First-principles data

r2SCAN+U run on fluorite-type MnF2 finished: unit cell volume (Z = 4) = 138.7 Å³
r²SCAN run on Ir2AuIn4 (space group No. 166) finished: cell volume (hexagonal axes, Z = 3) = 450.4 Å³, volume per atom = 21.45 Å³